{"formula": "ReSeTe", "sg": "Pm", "xc": "r2SCAN+D3(BJ)", "average distance from the Re site to its 6 nearest neighbors [angstrom]": 2.622}